Simulation summary

Calculations on pyrochlore O7Pt2Y2 with DFT (r2SCAN) yield a net moment of 0.00 μB/formula unit.

Calculations on HfK2S3 (Pnma) with DFT (r2SCAN) yield a net moment per formula unit of 0.00 μB.

With DFT (r2SCAN), we obtain for BaCu2MgP2 (P-3m1) a total spin moment of 0.00 μB per formula unit.

With r2SCAN+U, we obtain for Mn2O5S (C2/m) a net magnetisation of 0.00 μB per formula unit.